First-principles data

At the r²SCAN+U level, Cu1 O2 Pd1 (#47) shows a formation energy from the elements of -0.7 eV atom⁻¹.

At the r2SCAN level, Pt3 Rh1 Sr2 (#166) shows a G-modulus of 60.4 GPa, a Young's modulus of elasticity of 157 GPa, a Poisson's ratio σ of 0.30, a density of 12.2 g/cm³, a bulk modulus of 130 GPa and a universal anisotropy index (5G_V/G<sub>R</sub> + K<sub>V</sub>/K<sub>R</sub> − 6) of 0.15.

At the PBEsol level, Ca1 In1 Zn2 (#123) shows a B<sub>0</sub> of 48 GPa.

At the r²SCAN shifted to the HSE06 gap + SOC level, H1 Pa1 Se1 Te1 (#160) shows a calculated absorption onset relative to the band gap of 0.38 eV, a direct-transition absorption onset at α = 10 × 10⁴ cm⁻¹ of 1.97 eV, a 589 nm absorption coefficient due to k-conserving transitions of 25 per μm and a η<sub>max</sub> of an ideal 0.5 μm thick solar cell (direct transitions only) of 20.3 %.

According to r²SCAN+DMFT at 600 K with a fixed double counting, paramagnetic, VCo3Be2 (Pmma) (double counting: fixed, bands: r2scan, kelvin: 600) has a gap in the paramagnetic DMFT spectral function of 0.0 eV, a DFT+DMFT mass enhancement factor of 1.33, a linear specific-heat coefficient γ (DMFT, per f.u.) of 3.4 mJ/(mol K²), a DMFT long-time local moment along one axis in the paramagnetic state, maximum over sites of 0.09 Bohr magnetons and a largest single-axis instantaneous local moment from dynamical mean-field theory of 1.77 Bohr magnetons.

At the WC level, a (010)-oriented surface of Sn2 Te5 (#12) (thickness t = 6.4 Å) shows a WF of 4.3 eV.

At the HSE06 + SOC level, Cd1 Cu2 Ge1 Se1 Te3 (#8) shows an electrical conductivity per relaxation time σ/τ of the undoped material in its most conductive direction at 300 K of 4.9e-05 ×10¹⁸ per Ω m s, an electrical conductivity per relaxation time σ/τ of the undoped material in its most conductive direction at 600 K of 0.023 ×10¹⁸ per Ω m s, an electrical conductivity per relaxation time σ/τ of the undoped material in its most conductive direction at 900 K of 0.24 ×10¹⁸ per Ω m s, an undoped electrical conductivity over relaxation time along the second principal axis at 300 K of 3.3e-05 ×10¹⁸ per Ω m s, an undoped electrical conductivity over relaxation time along the second principal axis at 600 K of 0.017 ×10¹⁸ per Ω m s and an undoped electrical conductivity over relaxation time along the second principal axis at 900 K of 0.18 ×10¹⁸ per Ω m s.

At the r2SCAN level, Au1 Sr1 Zn1 (#62) (remark: metallic, and in good metals electrons carry most of the heat) shows a Pugh ratio (K/G) of 3.03, a v<sub>l</sub> of 2.80 km/s, a transverse wave speed c<sub>T</sub> of 1.34 km/s, an average elastic wave velocity v<sub>m</sub> of 1.51 km/s, a Debye characteristic temperature of 156 K and a minimal lattice thermal conductivity (k<sub>min</sub>) of 0.37 W/mK.